Computed values

r2SCAN predicts that Ni14PtFe (space group Amm2) has a cell volume V of 352.8 Å³ and a number of atoms in the cell of 32.
r2SCANh gives Hg3Mg2SeTe4 (space group R3m) a cell volume (hexagonal axes) of 999.4 Å³ and a number of formula units Z of 3.
r2SCAN gives Ru2BaO5 (space group R3m) a conventional cell volume (hexagonal axes) of 1154 Å³, a number of formula units Z of 12 and a volume per atom of 12.02 Å³.
PBEsol gives CuPt2B (space group P-3m1) a conventional cell volume of 51.73 Å³ and a number of formula units Z of 1.
r2SCAN gives NiCo3GeSi3 (space group R3) a conventional cell volume (hexagonal axes) of 264.2 Å³ and a number of atoms in the cell of 24.
r2SCAN+U predicts that MoMnY2O6 (space group P2_1/c) has a unit cell volume of 243.8 Å³ and a number of formula units Z of 2.
r2SCAN gives CuLuO2 (space group P6_3/mmc) a cell volume V of 115.8 Å³, a number of atoms in the cell of 8 and a volume per atom of 14.47 Å³.
r2SCAN gives CdTl2O2 (space group R-3m) a unit cell volume (hexagonal axes, 15 atoms) of 304.6 Å³ and a volume per atom of 20.31 Å³.
r2SCAN predicts that BiAg6KO8 (space group Pm-3) has a unit cell volume (Z = 1) of 222.6 Å³.
r2SCAN+U gives BaMn2AcO6 (space group Fm-3m) a unit cell volume (40 atoms) of 490.8 Å³.
mBEEF predicts that AuMoZr2 (space group P4/mmm) has a unit-cell volume of 75.45 Å³, a number of formula units Z of 1 and a volume per atom of 18.86 Å³.
r2SCAN+rVV10 gives PdNb2Se6 (space group P2_1/c) a unit-cell volume of 1239 Å³ and a number of formula units Z of 6.
PBE predicts that CdCs2Cl4 (space group Fddd) has a unit cell volume (Z = 8) of 2459 Å³.
r2SCAN predicts that ZnBa3N2O (space group P4/mmm) has a unit cell volume (7 atoms) of 154.7 Å³.
r2SCAN gives InCsSb4 (space group C2) a cell volume V of 506.6 Å³ and a number of formula units Z of 2.
SevenNet-l3i5 (machine-learned potential) gives Cu2InCd3Mg2 (space group C222) (remark: doubtful: it relaxed to a cell whose proportions differ from the given one's by over 8%) a conventional cell volume (16 atoms) of 297.7 Å³ and a volume per atom of 18.60 Å³.
r2SCAN gives Bi2CN2O2 (space group P-3m1) a unit cell volume of 109.5 Å³ and a number of atoms in the cell of 7.
vdW-DF-C09 predicts that PdCs2Te2 (space group Immm) has a unit cell volume of 367.1 Å³ and a number of formula units Z of 2.
SevenNet-l3i5 (machine-learned potential) predicts that Ti2S3O (space group Amm2) has a unit cell volume of 208.0 Å³, a number of formula units Z of 2 and a volume per atom of 17.33 Å³.
r2SCAN predicts that AlY3Se2 (space group C2/m) has a cell volume V (12 atoms) of 301.7 Å³ and a volume per atom of 25.14 Å³.
PET-OMAD-S (machine-learned potential) predicts that Ir3CuY4 (space group Im-3m) has a unit cell volume of 311.9 Å³ and a number of atoms in the cell of 16.
r2SCAN gives RuFeLaGe2 (space group I-4m2) a volume of the unit cell of 184.5 Å³ and a number of atoms in the cell of 10.
r2SCAN predicts that Al3Ga4Ag (space group C2/m) has a unit-cell volume of 279.5 Å³, a number of atoms in the cell of 16 and a volume per atom of 17.47 Å³.
rev-vdW-DF2 predicts that As4SeO (space group Pc) has a volume of the conventional unit cell of 244.2 Å³, a number of atoms in the cell of 12 and a volume per atom of 20.35 Å³.
LDA gives Al5InN6 (space group P31m) a conventional cell volume of 131.4 Å³, a number of atoms in the cell of 12 and a volume per atom of 10.95 Å³.
HSE06 predicts that Zn2NiRu (space group P4/mmm) has a unit cell volume of 50.47 Å³ and a number of atoms in the cell of 4.
r2SCAN predicts that Sc4Nb2C3Bi3 (space group C2/c) has a cell volume V (48 atoms) of 861.1 Å³.
r2SCAN+rVV10 predicts that ScB3S6 (space group P321) has a cell volume V of 449.4 Å³, a number of formula units Z of 2 and a volume per atom of 22.47 Å³.
HSE06 gives In4AuPd (space group P4/mmm) a unit cell volume (Z = 1) of 136.4 Å³ and a volume per atom of 22.73 Å³.
PBEsol gives ZnPbH4 (space group P4/mmm) (remark: doubtful: it relaxed to a cell whose proportions differ from the given one's by over 8%) a unit-cell volume of 64.17 Å³ and a number of formula units Z of 1.
vdW-DF2 predicts that TiPI (space group P3m1) has a unit-cell volume (Z = 1) of 84.32 Å³.
r2SCAN gives VSrAs2 (space group P2_1/c) a conventional cell volume of 439.9 Å³, a number of formula units Z of 4 and a volume per atom of 27.49 Å³.